Ta₅NbC₄ [P4/m], at 1.5 GPa | PBEsol+DMFT | coefficient of the T-linear term in the electronic heat capacity 10.87 mJ/(mol K²)
CrRh₄ [I4/m], -2% biaxial strain in the (001) plane | PBEsol+DMFT | coefficient of the T-linear term in the electronic heat capacity 34.155 mJ/(mol K²)